{"compound": "Mg3Cu2Pb", "space_group": "P4/mmm", "method": "LDA", "lowest optical phonon at the zone centre (negative if imaginary) [cm⁻¹]": 43.56}
{"compound": "Co2Ga3Ni", "space_group": "P4/mmm, no. 123", "method": "PET-OMat-S (machine-learned potential)", "lowest optical phonon at the zone centre (negative if imaginary) [cm⁻¹]": 104.2}
{"compound": "wurtzite boron monophosphide", "space_group": "P63mc, no. 186", "system": "-1.6% uniaxial strain along [11-20]", "method": "GGA-PBEsol", "lowest optical phonon at the zone centre (negative if imaginary) [cm⁻¹]": 209.5}
{"compound": "MnO6SnSr2", "space_group": "I4/m, no. 87", "method": "GGA-PBEsol", "lowest optical phonon at the zone centre (negative if imaginary) [cm⁻¹]": 23.45}
{"compound": "ordered PbSi0.5Ge1.5", "space_group": "P3m1, no. 156", "method": "optB88-vdW", "lowest optical phonon at the zone centre (negative if imaginary) [cm⁻¹]": 27.70}
{"compound": "ordered Al0.6Ga0.4P0.2As0.8", "space_group": "Imm2, no. 44", "system": "at 1 GPa", "method": "HSE06", "lowest optical phonon at the zone centre (negative if imaginary) [cm⁻¹]": 70.62}
{"compound": "AlBN2", "space_group": "Pmc21, no. 26", "system": "at 4 GPa", "method": "r²SCAN", "lowest optical phonon at the zone centre (negative if imaginary) [cm⁻¹]": 264.6, "mean lattice thermal conductivity at 300 K [W/(m K)]": 75.00, "mean lattice thermal conductivity at 300 K with a single isotope of each element [W/(m K)]": 76.39}
{"compound": "As2Ba2Ca2O", "space_group": "I4/mmm, no. 139", "method": "SOGGA", "lowest optical phonon at the zone centre (negative if imaginary) [cm⁻¹]": 66.96}
{"compound": "Co7Ti3", "space_group": "C2/m, no. 12", "method": "MACE-MPA-0 (machine-learned potential)", "lowest optical phonon at the zone centre (negative if imaginary) [cm⁻¹]": 89.74}
{"compound": "Pt2TaTi5", "space_group": "P-4m2, no. 115", "method": "PET-OMat-S (machine-learned potential)", "lowest optical phonon at the zone centre (negative if imaginary) [cm⁻¹]": 104.9}
{"compound": "magnesium tetraphosphide", "space_group": "P21/c, no. 14", "method": "r²SCAN", "lowest optical phonon at the zone centre (negative if imaginary) [cm⁻¹]": 127.0, "mean lattice thermal conductivity at 300 K [W/(m K)]": 7.852, "mean lattice thermal conductivity at 300 K with a single isotope of each element [W/(m K)]": 7.921}
{"compound": "ordered Cs0.5Rb0.5MgSb", "space_group": "P4mm, no. 99", "method": "GGA-PBEsol", "lowest optical phonon at the zone centre (negative if imaginary) [cm⁻¹]": 56.68}
{"compound": "SnZrSSe3", "space_group": "P3m1", "method": "r²SCAN+D3(BJ)", "lowest optical phonon at the zone centre (negative if imaginary) [cm⁻¹]": 24.34}
{"compound": "CdPb3S3Se", "space_group": "R3m, no. 160", "system": "on the lattice of CdHg3S3Se", "method": "SevenNet-0 (machine-learned potential)", "remark": "doubtful: a control may not isolate what it is meant to, or may not be quite as described", "lowest optical phonon at the zone centre (negative if imaginary) [cm⁻¹]": -36.07}
{"compound": "AuGa6La", "space_group": "P4/mmm, no. 123", "system": "-2% biaxial strain in the (100) plane", "method": "PET-OMat-S (machine-learned potential)", "lowest optical phonon at the zone centre (negative if imaginary) [cm⁻¹]": 39.29}
{"compound": "ClFO6Sc2Se2", "space_group": "Pm, no. 6", "method": "GGA-PBEsol", "lowest optical phonon at the zone centre (negative if imaginary) [cm⁻¹]": 56.56, "mean electronic relative permittivity": 3.465, "long-wavelength refractive index (mean over directions)": 1.861}